## lanthanum magnesium germanide (La2MgGe2) (#127)
DFT-r2SCAN results
states at the Fermi level per eV per atom of its element (La 5d): 0.58
states at the Fermi level per eV per atom of its element (La 4f): 0.040
states at the Fermi level per eV per atom of its element (Ge 4s): 0.002
states at the Fermi level per eV per atom of its element (Ge 4p): 0.10

## chromium rhodium titanium oxide (CrRhTiO6) (#102)
r2SCAN+U results
field gradient Vzz (Cr): -4.68 ×10²¹ V/m²
field gradient's asymmetry (Cr): 0.32
quadrupole coupling size (Cr): 17.0 MHz
highest NQR line (Cr): 8.62 MHz
field gradient Vzz (Rh): 9.01 ×10²¹ V/m²
field gradient's asymmetry (Rh): 0.57

## ilmenite-type MnO3Zn
r2SCAN+U results
electron density of states mass: 4.7 m_e
effective density of conduction states at 300 K: 2.5e+20 per cm³
distance to the next conduction band of its spin: 0.26 eV
distance to the conduction bottom of the other spin: 0.76 eV
hole mass: 2.9 m_e
hole density of states mass: 5.8 m_e

## calcium silver antimonide (CaAgSb) (#62), electrons in the conduction band
HSE06 with spin–orbit coupling results
Seebeck coefficient at 600 K (doping 1e+19 per cm³): -368 μV/K
Seebeck coefficient at 600 K (doping 1e+20 per cm³): -198 μV/K
Seebeck coefficient at 600 K (doping 1e+21 per cm³): -71 μV/K

## Tc-Fe-Al compound Tc2Fe3Al3 (#71), (011) facet
DFT-r2SCAN results
surface energy: 2.27 J/m²

## SrLaFeO4 (I4mm)
DFT-HSE06 results
volume: 13.5 Å³ per atom

## AuBa6Br2I3 (#12)
r2SCAN+rVV10 results
states at the Fermi level: 0.57 per eV per atom

## lanthanum bismuth telluride (La3Bi2Te) (#71)
DFT-r2SCAN results
density: 7.39 g/cm³
energy above competing phases: -1 meV/atom
cohesive energy: 4.62 eV/atom
states at Fermi level: 0.37 per eV per atom

## C7H3ClN2O2 (#2), +0.75% biaxial strain in the (001) plane
r2SCAN+rVV10 results
electron effective mass: 7.32 electron masses

## yttrium indium tin bromide (YInSnBr6) (#149)
r2SCAN+rVV10 results
electron mass (in the ab plane): 2.0 m_e
electron mass (along c): 1.2 m_e

## Ca-La-Pt compound CaLa5Pt6 (#71)
DFT-r2SCAN results
colour CIELAB (L*): 75
colour CIELAB (a*): 0.00
colour CIELAB (b*): 3
colour CIELAB (C*): 3

## K2Pb2SeTe2 (#12)
DFT-HSE06 results
theoretical band gap: 1.16 eV

## Gd2Si2O7 (gadolinium disilicate) (#12)
rigid-ion Morse (force field) results
lowest optical phonon at the zone centre (negative if imaginary): 92.54 cm⁻¹

## SrO2 (strontium dioxide) (#62), p-type transport
r2SCAN with spin–orbit coupling results
Seebeck coefficient at 900 K (doping 1e+18 per cm³): 849 μV/K
Seebeck coefficient at 900 K (doping 1e+19 per cm³): 651 μV/K
Seebeck coefficient at 900 K (doping 1e+20 per cm³): 453 μV/K
Seebeck coefficient at 900 K (doping 1e+21 per cm³): 258 μV/K

## calcium titanium tantalum nitride (Ca4TiTa3N8) (#166)
DFT-r2SCAN results
reflectance (450 nm): 28 %
reflectance (550 nm): 21 %
reflectance (633 nm): 19 %
reflectance (650 nm): 17 %

## barium hafnium oxide (Ba2HfO4) (#139), partner: Al(001), face: (0 0 1)
r2SCAN+rVV10 results
work of adhesion to Al(001) by r2SCAN+rVV10: 0.93 J/m²

## Bi2ZnCoO6 (R3)
r2SCAN+U results
field gradient Vzz (Zn): 2.15 ×10²¹ V/m²
field gradient's asymmetry (Zn): 0.00
quadrupole coupling size (Zn): 6.35 MHz
highest NQR line (Zn): 1.90 MHz
field gradient Vzz (Co): -1.26 ×10²¹ V/m²
field gradient's asymmetry (Co): 0.00

## lanthanum aluminum oxide (La4Al6O15) (#15)
DFT-r2SCAN results
shear modulus: 32.7 GPa
Young's modulus: 87.1 GPa
Poisson ratio: 0.33
density: 4.71 g/cm³
hydrostatic bulk modulus: 82.8 GPa
universal anisotropy index: 0.91

## Co-Pt-Cu compound Co2Pt2Cu3 (#12)
MACE-MPA-0 (machine-learned potential) results
formation energy: -0.01 eV per atom

## chalcopyrite copper thiogallate (#122), S-site F (FS)
DFT-HSE06 results
transition level above valence band (+1/-1): 1.41 eV
transition level below conduction band (+1/-1): 0.74 eV

## Ta-Mo compound Ta4Mo3 (#12)
DFT-r2SCAN results
states at Fermi level with spin-orbit coupling: 0.64 per eV per atom

## KCm2F8 (#12)
DFT-r2SCAN results
states at the Fermi level per eV per atom of its element (Cm 6d): 0.031
states at the Fermi level per eV per atom of its element (Cm 5f): 2.58
states at the Fermi level per eV per atom of its element (F 2p): 0.21

## theta-aluminum(III) oxide (#12), N–Si defect pair (NO–SiAl)
DFT-HSE06 results
remark: shallow levels aren't counted
highest stable charge: 2 e
lowest stable charge: 0 e

## BaCuO2 (barium cuprate) (#63)
r2SCAN+U results
volume: 18.0 Å³ per atom

## cesium potassium sulfide (CsKS) (#131), on the lattice of CsRbS
DFT-PBEsol results
lowest optical phonon at the zone centre (negative if imaginary): 35.29 cm⁻¹

## Hg3ZnS3Te (Pm)
PBEsol+D3(BJ) results
formation energy: -0.28 eV per atom

## L21 MnNi2Si
DFT-r2SCAN results
interband ε2 (3 eV): 9.2
interband ε2 (5 eV): 8.8

## Zr-Mo-Rh compound Zr5MoRh4 (#123)
DFT-r2SCAN results
mean Bader charge (Zr): 1.47 e
mean Bader charge (Mo): -1.15 e
mean Bader charge (Rh): -1.55 e

## CoFrO8S2 (#2)
r2SCAN+U results
electron density of states mass: 24 m_e
effective density of conduction states at 300 K: 3e+21 per cm³
distance to the next conduction band of its spin: 0.16 eV
hole mass: 7.3 m_e
hole density of states mass: 9.9 m_e
effective density of valence states at 300 K: 7.9e+20 per cm³

## scandium tungsten nitride (Sc2WN4) (#62)
HSEsol results
formation energy: -1.40 eV per atom

## LaNi2Ga (R-3m)
DFT-r2SCAN results
interband ε2 (3 eV): 11
interband ε2 (5 eV): 5.7

## Ta-Ir-Cu compound TaIrCu (#44), Mössbauer hyperfine parameters of 193Ir
DFT-r2SCAN results
isomer shift against Ir metal (Ir): 0.81 mm/s